When barium hexagallate in P6₃mc, #186 is calculated with r²SCAN, the largest longitudinal piezoelectric stress coefficient is 0.97 C/m², the largest longitudinal piezoelectric strain coefficient is 4.2 pC/N, the largest longitudinal piezoelectric voltage coefficient is 29.6 mV m/N, the largest piezoelectric shear coefficient is 3.9 pC/N, the hydrostatic piezoelectric coefficient is 2.8 pC/N and the largest coupling of a longitudinal thickness vibration is 2.5 %.